Computed values

r²SCAN+rVV10 gives VBa2Se5 (Cm, no. 8) a cell volume (16 atoms) of 476.8 Å³ and a volume per atom of 29.80 Å³.
r²SCAN+rVV10 predicts that Co2VTa3 (Fmm2, no. 42) has a cell volume (Z = 4) of 348.2 Å³ and a volume per atom of 14.51 Å³.
r2SCAN meta-GGA predicts that Eu4H9 (I4/mmm, no. 139) has a cell volume (Z = 2) of 341.1 Å³.
rev-vdW-DF2 predicts that Nb2BiTe3 (P-3m1, no. 164) has a cell volume (Z = 2) of 301.7 Å³.
GGA-PBEsol gives UPSe (P4/nmm, no. 129) a cell volume (Z = 2) of 118.2 Å³.
r2SCAN meta-GGA gives Cu3CaBa (R-3m, no. 166) a cell volume (hexagonal axes, 30 atoms) of 761.7 Å³.
PET-MAD-S 1.6 (machine-learned potential) predicts that HgRbF2Br (P2_1/m, no. 11) has a cell volume (10 atoms) of 255.8 Å³.
HSE06 hybrid DFT gives Ga2ZrHf5N2 (Amm2, no. 38) a cell volume (20 atoms) of 330.4 Å³.
r2SCAN meta-GGA gives MgAlSi4 (P2/m) a cell volume of 109.4 Å³, a number of formula units Z of 1 and a volume per atom of 18.24 Å³.
PET-OMAD-S (machine-learned potential) gives TlCs2I3 (Immm, no. 71) a cell volume of 600.6 Å³ and a number of formula units Z of 2.
HSE06 hybrid DFT gives Al8Ga4PtPdLa2 (I4/mmm, no. 139) a cell volume of 605.0 Å³ and a number of atoms in the cell of 32.
PET-MAD-S 1.6 (machine-learned potential) predicts that Pb3Si5 (Cm, no. 8) has a cell volume of 413.8 Å³, a number of atoms in the cell of 16 and a volume per atom of 25.86 Å³.
r2SCAN meta-GGA predicts that Al3Ru4Ta (Cmmm, no. 65) has a cell volume (32 atoms) of 445.2 Å³ and a volume per atom of 13.91 Å³.
r²SCAN+rVV10 predicts that ScBiS2 (P2_1/m, no. 11) has a cell volume of 196.6 Å³, a number of atoms in the cell of 8 and a volume per atom of 24.57 Å³.
PET-MAD-S 1.6+D3(BJ) (machine-learned potential) gives InCuBr4 (C2/m, no. 12) a cell volume of 316.4 Å³, a number of atoms in the cell of 12 and a volume per atom of 26.37 Å³.
GGA-PBEsol predicts that HfLi2O3 (Cmmm, no. 65) has a cell volume of 126.1 Å³, a number of formula units Z of 2 and a volume per atom of 10.51 Å³.